First-principles data

## Sc3TiPt4 in I4/mmm
r2SCAN meta-GGA results
absorption of a small sphere in water (400 to 700 nm): 28 μm²/μm³
absorption of a small sphere in water (700 to 1350 nm): 5.2 μm²/μm³

## SrAg3Ga2 intermetallic in C2/m, monoclinic
r2SCAN meta-GGA results
absorption of a small sphere in water (400 to 700 nm): 33 μm²/μm³
absorption of a small sphere in water (700 to 1350 nm): 3.4 μm²/μm³

## Sn2Nb4CN in P-3m1, trigonal
r2SCAN meta-GGA results
absorption of a small sphere in water (400 to 700 nm): 16 μm²/μm³
absorption of a small sphere in water (700 to 1350 nm): 4.6 μm²/μm³

## zirconium lead sulfide (Zr5Pb3S) in P63/mcm, hexagonal
r2SCAN meta-GGA results
absorption of a small sphere in water (400 to 700 nm): 13 μm²/μm³
absorption of a small sphere in water (700 to 1350 nm): 5.4 μm²/μm³

## PrNiIn4 intermetallic in Cmcm, orthorhombic
r2SCAN meta-GGA results
absorption of a small sphere in water (400 to 700 nm): 12 μm²/μm³
absorption of a small sphere in water (700 to 1350 nm): 4.4 μm²/μm³

## UCo intermetallic in I213, cubic
r2SCAN meta-GGA results
absorption of a small sphere in water (400 to 700 nm): 7.3 μm²/μm³
absorption of a small sphere in water (700 to 1350 nm): 2.4 μm²/μm³

## Ca3Rh3Zn8 in Immm
r2SCAN meta-GGA results
absorption of a small sphere in water (400 to 700 nm): 20 μm²/μm³
absorption of a small sphere in water (700 to 1350 nm): 4.4 μm²/μm³

## yttrium ruthenium iridium germanide (Y2Ru3IrGe4) in P-4m2, tetragonal
r2SCAN meta-GGA results
absorption of a small sphere in water (400 to 700 nm): 17 μm²/μm³
absorption of a small sphere in water (700 to 1350 nm): 7.8 μm²/μm³

## ScZr2Mn in I4/mmm
r2SCAN meta-GGA results
absorption of a small sphere in water (400 to 700 nm): 17 μm²/μm³
absorption of a small sphere in water (700 to 1350 nm): 4.3 μm²/μm³

## dysprosium ruthenium boride (Dy2RuB6) in Pbam, orthorhombic
r2SCAN meta-GGA results
absorption of a small sphere in water (400 to 700 nm): 11 μm²/μm³
absorption of a small sphere in water (700 to 1350 nm): 3.0 μm²/μm³

## ScZr intermetallic in Cmcm, orthorhombic
r2SCAN meta-GGA results
absorption of a small sphere in water (400 to 700 nm): 12 μm²/μm³
absorption of a small sphere in water (700 to 1350 nm): 4.6 μm²/μm³

## yttrium indium oxide (Y3InO) in P63/mmc, hexagonal
r2SCAN meta-GGA results
absorption of a small sphere in water (400 to 700 nm): 22 μm²/μm³
absorption of a small sphere in water (700 to 1350 nm): 6.9 μm²/μm³

## Ca3PdGa3Sn2 intermetallic in P-62m, hexagonal
r2SCAN meta-GGA results
absorption of a small sphere in water (400 to 700 nm): 17 μm²/μm³
absorption of a small sphere in water (700 to 1350 nm): 4.6 μm²/μm³

## Ag3Au4Ga4 intermetallic in P-1, triclinic
r2SCAN meta-GGA results
absorption of a small sphere in water (400 to 700 nm): 13 μm²/μm³
absorption of a small sphere in water (700 to 1350 nm): 2.3 μm²/μm³

## Rh2Cu intermetallic in P-3m1, trigonal
r2SCAN meta-GGA results
absorption of a small sphere in water (400 to 700 nm): 9.8 μm²/μm³
absorption of a small sphere in water (700 to 1350 nm): 1.9 μm²/μm³

## lanthanum cobalt germanide (LaCo4Ge6) in I-42m, tetragonal
r2SCAN meta-GGA results
absorption of a small sphere in water (400 to 700 nm): 9.1 μm²/μm³
absorption of a small sphere in water (700 to 1350 nm): 2.9 μm²/μm³